K2Mg(H2P2O7)2·2H2O (space group No. 2) (at 300 K) was studied in DFT (r2SCAN), where its upper cut-off frequency enclosing 50% of the integrated spectral thermal conductivity κ(ω) for 100 nm grains equals 46 cm-1.